{"formula": "ZnP2", "sg": "I4122", "xc": "PET-OMAD-S (machine-learned potential)", "conventional cell volume (12 atoms) [Å³]": 215.7}
{"formula": "Au2Sn", "sg": "I4/mcm", "xc": "GGA-PBEsol", "volume of the conventional unit cell [Å³]": 250.4, "number of atoms in the cell": 12}
{"formula": "Al(N3)3", "sg": "R-3m", "xc": "r²SCAN", "volume of the conventional unit cell (hexagonal axes) [Å³]": 1868, "number of formula units Z": 6}
{"formula": "Mo3Ni2", "sg": "C2/m", "xc": "PET-OMat-S (machine-learned potential)", "unit-cell volume (Z = 2) [Å³]": 137.1}